Computed values

chalcopyrite MgSiP$_{2}$ | r2SCANh | magnetic moment per formula unit 0.00 μB
Co$_{8}$SbO$_{16}$P$_{3}$F$_{4}$ (space group P1) | r2SCAN+U (remark: the magnetic order is undecided) | magnetic moment per formula unit 0.00 μB
Li2CdSiO4 (space group Pmn21) | HSE06 | magnetic moment per formula unit 0.00 μB
LiAu6Sn9 (space group P3m1) | r2SCAN | magnetic moment per formula unit 0.00 μB